When Sc4Cu2ZnGa (R-3m) is calculated with r2SCAN meta-GGA, the average net Bader charge per Sc atom is 1.48 e, the average net Bader charge per Cu atom is -1.39 e, the average net Bader charge per Zn atom is -1.47 e and the average net Bader charge per Ga atom is -1.68 e. We ran r2SCAN+rVV10 on C5H9N2O8Tm (C2221) and found that its N-projected ⟨ωph⟩ is 641 cm-1, its H-projected ⟨ωph⟩ is 1668 cm-1, its Tm-projected ⟨ωph⟩ is 137 cm-1, its C-projected ⟨ωph⟩ is 910 cm-1 and its O-projected ⟨ωph⟩ is 480 cm-1. When GaPPd₅ (No. 123) is calculated with r2SCAN meta-GGA, the E_f is -0.6 eV/atom. When AgHgPS₄ (No. 7) is calculated with r2SCAN meta-GGA, the peak center of the strongest Raman line is 198 cm-1, the percent of the area under the Raman spectrum due to the strongest band is 21, the scattering efficiency of the strongest Raman line is 1400 ×10⁻⁹ per cm per sr, the Raman efficiency summed over all modes is 7000 ×10⁻⁹ per cm per sr and the mean optical dielectric constant is 6.60. When BaCdO₈Se₂ (No. 148) is calculated with r2SCAN shifted to the HSE06 gap, the direct absorption onset at α = 1 μm⁻¹ is 5.81 eV, the calculated optical absorption onset relative to Eg is 0.67 eV, the direct absorption onset at α = 10 μm⁻¹ is 6.33 eV, the direct-transition absorption coefficient α(589 nm) is 0.00 per μm and the ideal PCE at 0.5 μm absorber thickness (direct transitions only) is 0.0 %. When Cu₃Hf₂Pd (No. 99) is calculated with r2SCAN meta-GGA, the Fermi-level DOS projected onto Hf 5d orbitals (per eV per Hf atom) is 0.62, the Fermi-level DOS projected onto Pd 4d orbitals (per eV per Pd atom) is 0.10 and the Fermi-level DOS projected onto Cu 3d orbitals (per eV per Cu atom) is 0.068. When a Cd₃Mo electrode on amorphous Al₂O₃ is calculated with r2SCAN with HSE06 band edges (remark: a learned potential made the glass; doubtful), the Schottky barrier height for holes is 4.506 eV. When Ti4IrN2 (Cmcm) is calculated with r2SCAN meta-GGA, the atomic volume is 12 Å3/atom.